- Ga₂Nb (#141): DFT (r2SCAN) product of resistivity and electron mean free path along the least favourable axis 42.1 ×10⁻¹⁶ Ω m²
- Zn₂Rh₄FeV (#123): DFT (r2SCAN) product of resistivity and electron mean free path along the least favourable axis 48.0 ×10⁻¹⁶ Ω m², charge-current spin polarization P_j 76 %
- IrMg₂Ca₈ (#12): DFT (r2SCAN) product of resistivity and electron mean free path along the least favourable axis 26.9 ×10⁻¹⁶ Ω m²
- Al₃InAu₄Sr₂ (#115): DFT (r2SCAN) product of resistivity and electron mean free path along the least favourable axis 36.8 ×10⁻¹⁶ Ω m²
- Bi₂NiMg₄ (#140): DFT (r2SCAN) product of resistivity and electron mean free path along the least favourable axis 24.7 ×10⁻¹⁶ Ω m²
- ZnCuBaP₂ (#12): DFT (r2SCAN) product of resistivity and electron mean free path along the least favourable axis 205 ×10⁻¹⁶ Ω m²
- SnPd₁₅Sc₄ (#123): DFT (r2SCAN) product of resistivity and electron mean free path along the least favourable axis 22.8 ×10⁻¹⁶ Ω m²
- Au6InSn (P4/mmm): DFT (r2SCAN) product of resistivity and electron mean free path along the least favourable axis 14.2 ×10⁻¹⁶ Ω m²
- W₃V₂ (#2): DFT (r2SCAN) product of resistivity and electron mean free path along the least favourable axis 11.5 ×10⁻¹⁶ Ω m²
- GaAu₄Ag₅ (#2): DFT (r2SCAN) product of resistivity and electron mean free path along the least favourable axis 13.2 ×10⁻¹⁶ Ω m²
- Ca3IrGe3 (Cmcm): DFT (r2SCAN) product of resistivity and electron mean free path along the least favourable axis 85.0 ×10⁻¹⁶ Ω m²
- Al₃Zn₂Ba₄ (#12): DFT (r2SCAN) product of resistivity and electron mean free path along the least favourable axis 52.1 ×10⁻¹⁶ Ω m²